r2SCAN predicts that CaN8 (Im-3m) has a theoretical density of 1.47 g cm⁻³, an E_hull (compound itself excluded from the hull) of 39 meV/atom, a cohesive energy per atom of 4.68 eV per atom and a DOS at E_F of 0.43 per eV per atom.